With DFT-r2SCAN, we obtain for Nd2OsO5 in I4/m a cell volume (Z = 4) of 462.4 Å³.

With MACE-MPA-0 (machine-learned potential), we obtain for CdZn4Te5 in I-4m2 a unit-cell volume of 622.8 Å³, a number of atoms in the cell of 20 and a volume per atom of 31.14 Å³.

Calculations on Ni3Sn2 in R-3m with DFT-r2SCAN yield a unit cell volume (hexagonal axes, Z = 6) of 461.1 Å³ and a volume per atom of 15.37 Å³.

Calculations on Cs2PbO3 in Cmcm with DFT-r2SCAN yield a cell volume V of 543.4 Å³, a number of formula units Z of 4 and a volume per atom of 22.64 Å³.

With DFT-PBEsol, we obtain for HfSi2C3 in Imm2 a volume of the conventional unit cell (12 atoms) of 143.3 Å³.

With DFT-PBEsol, we obtain for N-melilite La2Si3N4O3 a cell volume of 308.2 Å³, a number of atoms in the cell of 24 and a volume per atom of 12.84 Å³.

Calculations on Tl2ZnBr4 in Fd-3m with r2SCAN+rVV10 yield a unit cell volume (Z = 8) of 1922 Å³ and a volume per atom of 34.33 Å³.

Calculations on LaLuO2Cl2 in Imma with RPBE yield a cell volume of 464.5 Å³, a number of atoms in the cell of 24 and a volume per atom of 19.35 Å³.

Calculations on C12H12Cl4N2Pd in P-1 with r2SCAN+D3(BJ) yield a cell volume (31 atoms) of 352.7 Å³.

With r2SCAN+rVV10, we obtain for RbBF4 (rubidium tetrafluoroborate) in Cmcm a volume of the conventional unit cell (Z = 4) of 416.2 Å³.

With GFN1-xTB (tight binding), we obtain for Si5C3Ge2 in I-4m2 a volume of the conventional unit cell of 302.5 Å³ and a number of formula units Z of 2.

Calculations on BaBi2Se4 in Cmcm with r2SCAN+rVV10 yield a unit cell volume of 854.3 Å³ and a number of atoms in the cell of 28.

Calculations on CrF2 (chromium(II) fluoride) in P21/c with DFT-r2SCAN yield a unit cell volume (Z = 2) of 78.12 Å³ and a volume per atom of 13.02 Å³.

With DFT-PBEsol, we obtain for Rh3Zn in Imm2 a unit cell volume of 107.4 Å³ and a number of atoms in the cell of 8.

Calculations on Ca4Se3Te in I4/mmm with DFT-r2SCAN yield a volume of the unit cell of 444.5 Å³ and a number of formula units Z of 2.

Calculations on AlB2-type yttrium diboride with DFT-PBEsol yield a unit cell volume (Z = 1) of 35.48 Å³.

Calculations on PuIn2 in Fd-3m with DFT-HSE06 yield a unit cell volume of 614.6 Å³ and a number of formula units Z of 8.

With DFT-r2SCAN, we obtain for cubic antiperovskite Ca3NAs a conventional cell volume of 107.3 Å³, a number of atoms in the cell of 5 and a volume per atom of 21.47 Å³.

Calculations on CaPdZn6 in P4/mmm with r2SCAN+rVV10+SOC yield a cell volume V of 141.9 Å³, a number of formula units Z of 1 and a volume per atom of 17.74 Å³.

With DFT-HSE06, we obtain for AgInAt2 in I4/mcm a unit cell volume of 581.0 Å³, a number of formula units Z of 4 and a volume per atom of 36.31 Å³.

Calculations on ScHf3C2O2 in P3m1 with DFT-r2SCAN yield a volume of the unit cell (Z = 1) of 97.98 Å³.

Calculations on ZrTi3O8 in C222 with PBE+U yield a unit cell volume of 305.8 Å³ and a number of atoms in the cell of 24.

With MACE-MPA-0 (machine-learned potential), we obtain for MgCuAs in P3m1 a cell volume V (Z = 2) of 108.1 Å³ and a volume per atom of 18.02 Å³.

With r2SCAN+rVV10, we obtain for HgSnSe in Cmme a unit cell volume of 318.6 Å³ and a number of formula units Z of 4.

With DFT-PBEsol, we obtain for Pt2SeTe3 in P-1 a unit cell volume (12 atoms) of 278.3 Å³.

Calculations on UAs2 (uranium diarsenide) in P4/nmm with r2SCAN+rVV10 yield a cell volume of 129.4 Å³ and a number of formula units Z of 2.

Calculations on ZrZnIn2 in P4/mmm with DFT-r2SCAN yield a unit cell volume (4 atoms) of 80.01 Å³.

With SevenNet-l3i5 (machine-learned potential), we obtain for Pd3Cu3Sn2 in Pmm2 a unit-cell volume (8 atoms) of 125.0 Å³ and a volume per atom of 15.62 Å³.

Calculations on La4NiAg3 in P4/mmm with DFT-r2SCAN yield a conventional cell volume (8 atoms) of 209.4 Å³.

With DFT (LDA), we obtain for NaInF4 in R-3m a unit-cell volume (hexagonal axes) of 215.7 Å³, a number of formula units Z of 3 and a volume per atom of 11.98 Å³.

With DFT-r2SCAN, we obtain for MnFe2PtPd2 in C2/m a cell volume (12 atoms) of 170.6 Å³.

Calculations on Sc2GeSe5 in P-1 with r2SCAN+rVV10 yield a cell volume V of 813.1 Å³ and a number of atoms in the cell of 32.